EuIrGe2 in Cmcm | r2SCAN | rms displacement along one axis at 298 K (Eu): 0.095 Å | rms displacement along one axis at 298 K (Ir): 0.088 Å | rms displacement along one axis at 298 K (Ge): 0.099 Å
CaTiIr2Al in I-4m2, 193Ir Mössbauer spectrum | r2SCAN | isomer shift against Ir metal (Ir): 2.28 mm/s
PtPd3Ni4 in Cm, spin-polarized, FM | PBEsol | energy of formation: 0.02 eV per atom
MoCu3 in Pmmn | BEEF-vdW | energy of formation: 0.36 eV per atom
Ba2YbInSe5 in Cmc21 | r2SCAN+rVV10 | states at Fermi level with spin-orbit coupling: 0.52 per eV per atom
InGaAs (In content 56.25%)–Al0.125Ga0.875As0.625Sb0.375 heterointerface, strained to InP (001) | HSE06 + spin-orbit coupling | electron barrier from the first layer into the second: 0.488 eV | hole barrier from the first layer into the second: -0.280 eV | calculated first layer's gap: 0.601 eV | calculated second layer's gap: 0.809 eV
LiYbPd2Sn4 in Amm2 | r2SCAN | states at Fermi level with spin-orbit coupling: 0.82 per eV per atom
NaAuO in I4/mmm | r2SCAN | electron density of states mass: 0.94 m_e | effective density of conduction states at 300 K: 2.3e+19 per cm³ | distance to the next conduction band: 1.33 eV | hole mass: 2.0 m_e | hole density of states mass: 1.9 m_e | effective density of valence states at 300 K: 6.6e+19 per cm³
Zn3Ta2O8 in C2/c, Sn_{Ta}, substituted fraction x = 1/4 | r2SCAN+rVV10 | net spin moment of the cell: 1 μB | largest spin moment on one atom: 0.313 μB
Zr7Co2Pt2 in Imm2 | r2SCAN | net moment: 0.00 μB per atom
Sr2Ca2Mn3TiO12 in Pm | r2SCAN+U | mean electron mass: 0.56 electron masses
KBa2InI6 in R3 | r2SCAN+rVV10 | electrons per atom (filled shells, In 5p): 1.0 | electrons per atom (filled shells, I 5p): 5.7 | band centre from the valence band top (filled shells, I 5p): -1.72 eV
Ba2CeUS6 in P2_1/c | r2SCAN+rVV10 | net moment: 0.00 μB per atom
BeZn4S3Se2 in R3m | r2SCAN | calculated smallest direct gap: 2.227 eV
cubic yttrium oxide in Ia-3, Si_{Y}-Si_{Y} | r2SCAN | binding energy (positive if they attract) (Si_Y(+1) + Si_Y(+2) → Si_Y–Si_Y(+3)): 0.56 eV | binding energy (positive if they attract) (Si_Y(+1) + Si_Y(+1) → Si_Y–Si_Y(+2)): 0.70 eV
cubic KCl(100)/cubic GeTe(100) | r2SCAN+rVV10 with HSE06 band edges | valence offset (film less substrate): -3.40 eV | conduction offset (film less substrate): 2.92 eV
iridium disulfide in Pnma, N_{S}, 4c lattice site at (0.26, 0.25, 0.68) in reduced coordinates | r2SCAN with HSE06 band edges | transition level above valence band (0/-1): 0.05 eV | transition level below conduction band (0/-1): 1.08 eV
HfZr2Al in P4/mmm | r2SCAN | shear modulus: 52.2 GPa | Young's modulus: 134 GPa | Poisson ratio: 0.28 | density: 7.57 g/cm³ | hydrostatic bulk modulus: 104 GPa | universal anisotropy index: 1.7
ordered MgSe0.5S0.5 in R-3m, self-trapped hole (STH) | r2SCAN (remark: no self-trapped carrier was found) | trapping energy: 0.00 eV
film of rhombohedral Bi4Se3(0001) on tetragonal NbRu(101) | r2SCAN+rVV10 | work of separation: 2.33 J/m² | shortest distance across: 2.44 Å | contact potential: 0.57 eV
CsGdAuTe3 in Cmcm | r2SCAN+rVV10 | states at the Fermi level: 0.49 per eV per atom
Sc2S2Se in Immm | r2SCAN | transverse speed of sound in a polycrystal: 3.349 km/s | elastic Debye temperature: 389.5 K
ordered BaGe0.875Si0.125O3 in P1 | HSE06 | energy of formation: -2.45 eV per atom
lithium gadolinium fluoride in I4_1/a | LDA | energy of formation: -3.95 eV per atom